Computed values

r²SCAN run on SnSc4C2Sb [P-6m2, #187] finished: interband ε2 (3 eV) = 9.5, interband ε2 (5 eV) = 7.6
r2SCAN with HSE06 band edges run on AgSnO(AsO4) [C2/c], Sn on As's site (remark: further charges may be stable) finished: zero phonon line (electron capture at charge 0) = 1.06 eV, relaxation energy (electron capture at charge 0) = 0.67 eV, mean phonon energy (electron capture at charge 0) = 53 meV, lower bound on the Huang Rhys factor (electron capture at charge 0) = 12.7, classical barrier to nonradiative capture (electron capture at charge 0) = 0.06 eV